{"formula": "Mn2Pd2Ni3", "sg": "C2/m", "xc": "PBEsol", "volume of the conventional unit cell (14 atoms) [Å³]": 174.7}
{"formula": "hexagonal GeSb4Te7", "sg": "P-3m1", "xc": "r²SCAN+D4", "unit-cell volume [Å³]": 382.7, "number of formula units Z": 1}
{"formula": "AgZr6P2", "sg": "P-62m, no. 189", "xc": "PBEsol", "unit-cell volume [Å³]": 171.2, "number of atoms in the cell": 9, "volume per atom [Å³]": 19.03}
{"formula": "InRbS2", "sg": "C2/c, no. 15", "xc": "revTPSS", "volume of the conventional unit cell (64 atoms) [Å³]": 1951}
{"formula": "Zn2TiO4", "sg": "Imma", "xc": "r²SCANh", "unit-cell volume [Å³]": 300.2, "number of atoms in the cell": 28}
{"formula": "InSb2", "sg": "P4/mmm", "xc": "r²SCAN+rVV10", "unit-cell volume (3 atoms) [Å³]": 86.07}
{"formula": "Al2Ag6Zr", "sg": "I4/mmm, no. 139", "xc": "PBEsol", "volume of the conventional unit cell (18 atoms) [Å³]": 304.6, "volume per atom [Å³]": 16.92}
{"formula": "PdNi3Ca3O8", "sg": "R-3m, no. 166", "xc": "r²SCAN+U", "conventional cell volume (hexagonal axes) [Å³]": 525.1, "number of formula units Z": 3, "volume per atom [Å³]": 11.67}